Computed values

formula; space group; functional; energy above the hull (EAH) [meV/atom]; cohesive energy per atom [eV atom⁻¹]; electronic DOS g(E_F) [per eV per atom]; bare linear specific-heat coefficient γ_b [mJ/(mol K²)]; theoretical density [g cm⁻³]; ΔE_f with SOC [eV atom⁻¹]
tetragonal intermetallic TiPt4Zn2Ga; P4/mmm; r2SCAN; 61; 4.88; 0.32; 5.92; 14.53; -0.698
NiThI; C2/m; r2SCAN+rVV10; 7; 5.11; 0.42; 3.00; 8.09; -0.876